{"formula": "Ti2Co2Ir2ZnIn", "sg": "P-4m2", "xc": "r2SCAN meta-GGA", "modulus of elasticity in shear [GPa]": 73.3, "elastic modulus [GPa]": 195, "lateral contraction ratio ν": 0.33, "ρ_calc [g/cm3]": 11.4, "bulk modulus under hydrostatic loading [GPa]": 191, "universal elastic anisotropy (AU)": 1.3}
{"formula": "KHgSnBr5", "sg": "C2/c", "xc": "r2SCAN+rVV10", "zz component of the K electric-field-gradient tensor in its principal axis system [×10²¹ V/m²]": 1.61, "η of the EFG at K": 0.01, "magnitude of CQ(K) [MHz]": 2.35, "frequency of the uppermost K NQR line [MHz]": 1.18, "zz component of the Sn electric-field-gradient tensor in its principal axis system [×10²¹ V/m²]": -7.75, "η of the EFG at Sn": 0.09}
{"formula": "Li2Zr(PO4)2", "sg": "P-3", "xc": "r2SCAN shifted to the HSE06 gap", "ordinary-ray index of refraction at a wavelength of 589 nm": 1.69, "RI at 589 nm (along c)": 1.71}
{"formula": "Li2Ca6NiCu3As6", "sg": "P-62m", "xc": "BEEF-vdW", "formation enthalpy [eV/atom]": -0.86}
{"formula": "K3BiO4", "sg": "P-1", "case": "for T = 300 K", "xc": "r2SCAN meta-GGA", "κL along a [W m⁻¹ K⁻¹]": 1.2, "lattice thermal conductivity κl in the b direction [W m⁻¹ K⁻¹]": 1.2, "κL along c [W m⁻¹ K⁻¹]": 1.0}
{"formula": "Sc3Ir", "sg": "Cmcm", "xc": "r2SCAN meta-GGA", "volume-normalized absorption cross section of a small nanosphere in water (400–700 nm) [μm²/μm³]": 19, "volume-normalized absorption cross section of a small nanosphere in water (700–1350 nm) [μm²/μm³]": 5.7}
{"formula": "Cs2PdPo2", "sg": "Immm", "xc": "r2SCAN+rVV10", "per-atom electron population of the occupied Cs(5p) states": 6.0, "mean energy of the filled cesium 5p states measured from the valence band edge [eV]": -9.25, "per-atom electron population of the occupied Pd(4d) states": 9.3, "mean energy of the filled palladium 4d states measured from the valence band edge [eV]": -2.23, "per-atom electron population of the occupied Po(6p) states": 4.7, "mean energy of the filled polonium 6p states measured from the valence band edge [eV]": -1.84}
{"formula": "Na2CaMgSb2", "sg": "Pmc2_1", "xc": "r2SCAN+rVV10 shifted to the HSE06 gap", "refractive index for 589 nm light polarised parallel to the a-axis": 3.74, "b-axis refractive index at 589 nm": 3.60, "RI at 589 nm (along c)": 3.63}
{"formula": "HoMoB4", "sg": "Pbam", "xc": "r2SCAN shifted to the HSE06 gap", "long-wavelength refractive index": 5.37, "high-frequency dielectric constant": 28.8, "index of refraction n for 589 nm light": 3.85, "Δn (long-wavelength limit)": 0.496, "refractive-index anisotropy at 589 nm": 0.293, "photon energy at which the direct absorption coefficient reaches 1 μm⁻¹ [eV]": 0.65}
{"formula": "PbI2", "case": "sheet, +0.5% biaxial strain in its plane", "xc": "DFT (PBEsol)", "directionally averaged hole effective mass (harmonic mean) [m_0]": 1.165, "strain energy per atom [meV per atom]": 0.158, "avg. in-plane σ2D (tension > 0) [N/m]": 0.093}
{"formula": "Sr3Au3In8", "sg": "Immm", "xc": "r2SCAN meta-GGA", "free-carrier plasma energy without interband screening [eV]": 3.67, "minimum unscreened ħω_p over polarizations [eV]": 3.34, "lowest plasmon frequency [eV]": 10.89, "plasmonic quality factor −ε1/ε2 at 633 nm": 0.16, "αs (opaque sample) [%]": 36, "luminous transmittance of a 10 nm thick film [%]": 17}
{"formula": "CuPt-ordered Ga0.5Al0.5As", "case": "antisite As on the Ga sublattice", "xc": "r2SCAN with HSE06 band edges", "charge-state transition level (2+/+) referenced to the VBM [eV]": 0.52, "charge-state transition level (2+/+) under the CBM [eV]": 1.20, "charge-state transition level (+/0) referenced to the VBM [eV]": 0.94, "charge-state transition level (+/0) under the CBM [eV]": 0.78}
{"formula": "Ba(OH)I·4H2O", "sg": "P-1", "xc": "r2SCAN+rVV10", "pressure coefficient of the highest-frequency mode [cm-1/GPa]": 2.4, "−d ln ω_max/d ln V": 0.02, "lowest mode gamma of vibrations at 50 cm-1 or higher": -0.78, "B0 [GPa]": 28}
{"formula": "RbBaPuCl6", "sg": "P-31c", "xc": "r2SCAN+rVV10", "magnitude of the spin contribution to the plutonium magnetic moment in the presence of SOC [μ_B]": 4.55, "net spin magnetisation including spin-orbit coupling [μB per formula unit]": 4.86}
{"formula": "Al3BP2As2", "sg": "Pmm2", "xc": "DFT-LDA", "lowest zone-center optical phonon frequency (negative if imaginary) [cm^-1]": 72.73}
{"formula": "emplectite (BiCuS2)", "case": "for T = 300 K", "xc": "r2SCAN+rVV10", "wavenumber below which modes carry 50% of the heat in a polycrystal with 100 nm grains [cm^-1]": 39, "wavenumber below which modes carry 90% of the heat in a polycrystal with 100 nm grains [cm^-1]": 76}